## PbCdF4 (space group R-3m)
r2SCAN results
volume: 15 Å³ per atom